{"formula": "Al24GeSi5O48", "sg": "P2/m", "xc": "r²SCAN", "unit cell volume (Z = 1) [Å³]": 746.5, "volume per atom [Å³]": 9.570}
{"formula": "Al4AsSb2P", "sg": "Pm", "xc": "r²SCAN", "unit cell volume (8 atoms) [Å³]": 203.4}
{"formula": "Mg7Ag", "sg": "Im-3m, no. 229", "xc": "r²SCAN", "unit cell volume (16 atoms) [Å³]": 336.6}
{"formula": "Ag2CdGeTe4", "sg": "I-4, no. 82", "xc": "r2SCAN+rVV10", "cell volume (Z = 2) [Å³]": 506.7}
{"formula": "Bi3SbTe6", "sg": "Pm, no. 6", "xc": "PET-MAD-S 1.6+D3(BJ) (machine-learned potential)", "unit cell volume (10 atoms) [Å³]": 345.1}
{"formula": "Al2BSb3", "sg": "I-4m2, no. 119", "xc": "r²SCAN", "unit cell volume (Z = 2) [Å³]": 307.4}
{"formula": "V2Ru3Zn", "sg": "P4/mmm, no. 123", "xc": "r²SCAN", "unit cell volume (Z = 1) [Å³]": 80.16}
{"formula": "Na2TiMoO6", "sg": "P4/mmm, no. 123", "xc": "MACE-MPA-0 (machine-learned potential)", "conventional cell volume (Z = 1) [Å³]": 119.7}
{"formula": "Rh3TlSn2", "sg": "P6/mmm", "xc": "r²SCAN", "unit cell volume [Å³]": 118.7, "number of formula units Z": 1}
{"formula": "Ca2Y2BeN4", "sg": "I4/mmm, no. 139", "xc": "r²SCAN", "cell volume (18 atoms) [Å³]": 259.4}
{"formula": "clausthalite (PbSe)", "xc": "PET-MAD (a learned potential that was trained on r2SCAN), at its own relaxed structure and not DFT's", "unit cell volume (8 atoms) [Å³]": 236.6}
{"formula": "beta-NaTiP2O7", "xc": "r2SCAN+U", "cell volume (Z = 4) [Å³]": 532.8}
{"formula": "Hf2NiZnN", "sg": "P4/nmm", "xc": "r²SCAN", "volume of the unit cell [Å³]": 137.6, "number of formula units Z": 2}
{"formula": "NbAl2Mn3", "sg": "P4/mmm", "xc": "GGA-PBEsol", "unit cell volume (Z = 1) [Å³]": 77.94, "volume per atom [Å³]": 12.99}
{"formula": "VP", "sg": "I4_1md, no. 109", "xc": "GGA-PBEsol", "unit cell volume (Z = 4) [Å³]": 103.0}
{"formula": "NaNbS6", "sg": "Cc, no. 9", "xc": "r²SCAN", "conventional cell volume [Å³]": 693.4, "number of atoms in the cell": 32}
{"formula": "Bi4Se3", "sg": "R-3m, no. 166", "xc": "MACE-MPA-0+D3(BJ) (machine-learned potential)", "volume of the unit cell (hexagonal axes, Z = 6) [Å³]": 1269}
{"formula": "Sc6MnAs2", "sg": "P-62m", "xc": "r²SCAN", "cell volume [Å³]": 178.0, "number of atoms in the cell": 9}
{"formula": "ZnSiPSb", "sg": "Pmm2, no. 25", "xc": "GGA-PBE", "volume of the conventional unit cell (Z = 1) [Å³]": 93.97}
{"formula": "K2ThSnS4", "sg": "P2/m, no. 10", "xc": "GGA-PBEsol", "unit cell volume (Z = 1) [Å³]": 218.0, "volume per atom [Å³]": 27.25}
{"formula": "ordered Mg0.375Hg0.125Zn0.5Te", "sg": "P3m1, no. 156", "xc": "SevenNet-l3i5 (machine-learned potential)", "conventional cell volume [Å³]": 518.9, "number of atoms in the cell": 16, "volume per atom [Å³]": 32.43}
{"formula": "Na3Mg3FeGe4", "sg": "P6_3mc, no. 186", "xc": "GGA-PBE", "volume of the unit cell [Å³]": 481.4, "number of formula units Z": 2}
{"formula": "Al4PN3", "sg": "R3m, no. 160", "xc": "GGA-PBEsol", "cell volume V (hexagonal axes, 24 atoms) [Å³]": 296.9}
{"formula": "PbNb2GaSb2", "sg": "P-4m2, no. 115", "xc": "GGA-PBEsol", "unit-cell volume (6 atoms) [Å³]": 122.6, "volume per atom [Å³]": 20.44}